GGA-PBEsol run on Al3Ga2NP4 (space group Imm2, orthorhombic) finished: unit-cell volume (20 atoms) = 360.0 Å³, volume per atom = 18.00 Å³
HSE run on C15 TaCo2 (remark: doubtful) finished: conventional cell volume (24 atoms) = 325.1 Å³
SevenNet-l3i5 (machine-learned potential) run on ScInGa2O6 (space group P-3m1, trigonal) finished: cell volume (10 atoms) = 116.4 Å³
GGA-PBEsol run on Al3Ga5C2O8 (space group P1) finished: conventional cell volume (18 atoms) = 237.6 Å³, volume per atom = 13.20 Å³
r²SCAN run on VFeCoBe (space group F-43m, cubic) finished: unit cell volume (Z = 4) = 160.6 Å³
r2SCAN+rVV10 run on rhombohedral Bi2Se3 (space group R-3m) finished: unit cell volume (hexagonal axes, Z = 3) = 436.4 Å³
r²SCAN run on LaFe2Al2B (space group P4/mmm) finished: volume of the conventional unit cell = 95.40 Å³, number of atoms in the cell = 6, volume per atom = 15.90 Å³
MS-PBEl run on PtPd2Cu (space group Cmmm, orthorhombic) finished: cell volume = 112.0 Å³, number of formula units Z = 2, volume per atom = 13.99 Å³
Stillinger-Weber (force field) run on Cd3Zn3SeTe5 (space group P3m1, trigonal) finished: unit-cell volume (Z = 1) = 359.9 Å³
r²SCAN run on post-aragonite strontium carbonate (space group Pmmn, orthorhombic) finished: cell volume (10 atoms) = 116.6 Å³, volume per atom = 11.66 Å³
r²SCAN run on NbZn2Ga (space group P4/mmm, tetragonal) finished: cell volume (4 atoms) = 59.88 Å³
PET-OMAD-S (machine-learned potential) run on HfCu (space group Pmma) (remark: doubtful) finished: cell volume V = 65.40 Å³, number of formula units Z = 2